Compound  Symmetry  Theory  Remark  Magnetic moment [μB per formula unit]
AgPtAsO6  P-31c  r2SCAN meta-GGA  -  0.00
Re3Se2Te4  No. 187  HSE06 hybrid DFT  another spin order may be lower  2.76
CsPbF3  R3c  r2SCAN meta-GGA  -  0.00
Cs2KLaP2  No. 72  r2SCAN meta-GGA  -  0.00
CsGdCdSe3  No. 63  HSEsol  in its own antiferromagnetic order  0.00
BiZrO4  No. 2  r2SCANh  -  0.00
cubic K2Sn2O3  -  r2SCAN meta-GGA  -  0.00
CoIr2  No. 187  r2SCAN meta-GGA  -  0.00